GGA-PBE run on tetragonal hafnium(IV) oxide (P4/nmm) finished: cell volume V = 63.18 Å³, number of atoms in the cell = 6, volume per atom = 10.53 Å³
r²SCAN run on tetragonal platinous oxide finished: volume of the unit cell (4 atoms) = 51.52 Å³
r2SCAN+rVV10 run on MoO3 (Pc) finished: volume of the unit cell = 207.2 Å³, number of formula units Z = 4
GGA-PBEsol run on MnFePd2Ni4 (Pmm2) finished: conventional cell volume = 95.44 Å³, number of formula units Z = 1
GGA-PBEsol run on tetragonal RuRh₂Pd (P4/mmm) finished: unit cell volume (Z = 1) = 54.88 Å³, volume per atom = 13.72 Å³
r²SCAN run on hexagonal Nb₄GaGeC₂ (P6̄m2) finished: unit cell volume (Z = 1) = 115.3 Å³
r2SCAN+U run on monoclinic Cu₂Sc₂O₅ (P2₁/m) finished: volume of the conventional unit cell = 211.1 Å³, number of atoms in the cell = 18
EAM (force field) run on rhombohedral Pd₂Co₃Ni₂ (R3m) finished: unit cell volume (hexagonal axes) = 259.4 Å³, number of atoms in the cell = 21
GGA-PBEsol run on tetragonal CrWMo₂O₁₂ (P4) finished: cell volume V (16 atoms) = 210.5 Å³
r²SCAN run on orthorhombic CaYZn₄ (Imm2) finished: conventional cell volume = 241.7 Å³, number of formula units Z = 2
GGA-PBEsol run on rhombohedral Li₈WO₆ (R3̄) finished: conventional cell volume (hexagonal axes) = 382.1 Å³, number of formula units Z = 3
HSE run on monoclinic InAl₂N₃ (Cc) finished: unit cell volume = 284.3 Å³, number of formula units Z = 4, volume per atom = 11.85 Å³
MACE-MPA-0 (machine-learned potential) run on orthorhombic AgSeVO₅ (Pbcm) finished: cell volume V (32 atoms) = 461.1 Å³
GGA-PBE run on ellisite (Tl3AsS3) (R3m) finished: volume of the conventional unit cell (hexagonal axes) = 613.7 Å³, number of formula units Z = 3
rev-vdW-DF2 run on hexagonal WMoP₂Br₂ (P6̄m2) finished: volume of the conventional unit cell = 112.0 Å³, number of atoms in the cell = 6, volume per atom = 18.66 Å³
GFN1-xTB (tight binding) run on monoclinic Pb₄HgTe₅ (C2/m) finished: cell volume V (Z = 2) = 591.7 Å³, volume per atom = 29.59 Å³
GGA-PBE run on elpasolite Cs₂LiLaI₆ finished: cell volume V = 1872 Å³, number of formula units Z = 4, volume per atom = 46.80 Å³
r²SCAN run on hexagonal CaPdP (P6̄m2) finished: cell volume (Z = 3) = 178.6 Å³
SevenNet-0 (machine-learned potential) run on tetragonal Al₂AsP (P4/mmm) finished: volume of the unit cell = 70.07 Å³, number of formula units Z = 1
PET-MAD-S 1.6 (machine-learned potential) run on orthorhombic HfZr₂Rh₃ (Immm) finished: unit cell volume (12 atoms) = 215.5 Å³
PET-OMAD-S (machine-learned potential) run on NbVW2 (F-43m) finished: conventional cell volume (16 atoms) = 247.5 Å³, volume per atom = 15.47 Å³
r2SCAN+SOC run on tetragonal AuAgIn (P4/nmm) finished: unit-cell volume (Z = 2) = 115.1 Å³
LDA run on CuPt-ordered In₂PAs (R3m) finished: cell volume (hexagonal axes) = 315.0 Å³, number of formula units Z = 3, volume per atom = 26.25 Å³
TM run on rhombohedral Al₂SiSe (R3̄m) finished: unit cell volume (hexagonal axes, 12 atoms) = 214.4 Å³
rVV10 run on body-centered tetragonal elemental tin (I4/mmm) finished: volume of the conventional unit cell (2 atoms) = 58.00 Å³
r²SCAN run on rhombohedral Y₆MoO₁₂ (R3̄) finished: volume of the unit cell (hexagonal axes, 57 atoms) = 767.8 Å³
r²SCAN run on monoclinic CdSbS₂Cl (C2/m) finished: conventional cell volume (20 atoms) = 485.6 Å³
HSE run on RbCuGeF6 (P312) finished: volume of the conventional unit cell = 157.3 Å³, number of formula units Z = 1
PET-OMat-S (machine-learned potential) run on CuAu-ordered Ga₀.₅Al₀.₅N finished: volume of the conventional unit cell (4 atoms) = 44.76 Å³
r²SCAN run on PON (Pmn21) finished: unit-cell volume = 57.48 Å³, number of formula units Z = 2
rev-vdW-DF2 run on Tl2SnAs2S6 (P-3) finished: cell volume V (Z = 1) = 282.3 Å³
GGA-PBEsol run on tetragonal Hf₅Sb₄ (I4/m) finished: conventional cell volume = 432.0 Å³, number of atoms in the cell = 18, volume per atom = 24.00 Å³